First-principles data

Q: What does r2SCAN+rVV10 give for tetragonal C2H10Cl2N2Pt [P4/mnc]?
A: The energy above hull is 146 meV/atom, the cohesive energy is 3.75 eV/atom, the density is 3.28 g/cm³ and the formation energy with spin-orbit coupling is -0.387 eV/atom.